First-principles data

Compound; Space group; Method; Remark; Result
PrRhSi; No. 129; PBEsol+U; "doubtful: the run may have ended in a false, metastable or unconverged electronic or spin state; other calculations of this phase find no net moment"; total spin moment 2.57 μB per formula unit
CuCr2IO6; No. 146; DFT-PBEsol; another spin order may be lower; magnetic moment 6.00 μB per formula unit
V2Cu3Pd3; No. 69; DFT-PBEsol; another spin order may be lower; magnetic moment per formula unit 5.19 μB
InAlP2; No. 122; r2SCANh; -; magnetic moment 0.00 μB/formula unit
ZrV2Se4Te2; P3m1; rev-vdW-DF2; another spin order may be lower; magnetic moment 2.15 μB per formula unit
NaGe2SiP3; Pmc21; DFT (r2SCAN); -; total magnetic moment 0.00 μB/formula unit
CdNpF6; No. 148; DFT (r2SCAN); -; magnetic moment 3.00 μB per formula unit
Cs2CuV3F12; No. 12; PBE+U; another spin order may be lower; net moment 2.00 μB/formula unit
ThPoO4; P4/mmm; DFT (r2SCAN); -; total magnetic moment per formula unit 0.00 μB
Li2NiH2; No. 139; DFT (r2SCAN); the magnetic order is undecided; total magnetic moment 0.14 μB per formula unit
Ag2ZnSiTe4; No. 121; r2SCAN+rVV10; -; total magnetic moment 0.00 μB/formula unit
Ru3OsSi4; No. 229; DFT (r2SCAN); -; total magnetic moment 0.00 μB/formula unit
CsLiBeO2; Pbcm; r2SCAN+rVV10; -; magnetic moment 0.00 μB/formula unit
Sr4HgSi; Pmc21; DFT (r2SCAN); the magnetic order is undecided; net moment per formula unit 0.26 μB
CsNaPd4Si4; No. 38; DFT (r2SCAN); -; net magnetic moment 0.00 μB/formula unit
BaZn2Sb2; Pnma; DFT (r2SCAN); -; total spin moment 0.00 μB/formula unit
Cd4TeSeS2; No. 82; r2SCAN+rVV10; -; M_tot per f.u. 0.00 μB
Sn2TeSe; No. 40; r2SCAN+rVV10; -; total magnetic moment 0.00 μB per formula unit
Y2PtSe4; No. 86; r2SCAN+rVV10; -; net moment per formula unit 0.00 μB
Ba2ZrReO6; No. 123; DFT (r2SCAN); -; magnetic moment per formula unit 0.00 μB
LiNbO3; Pnma; hybrid DFT (HSE06); -; total spin moment per formula unit 0.00 μB
Bi3CuO4Br2; No. 38; r2SCANh; -; total magnetic moment 0.00 μB/formula unit
cubic double perovskite barium iron molybdate; -; LDA (VWN); -; net magnetic moment 4.0 μB per formula unit
GdRu2; P63/mmc; optB86b-vdW; -; net magnetic moment 6.83 μB per formula unit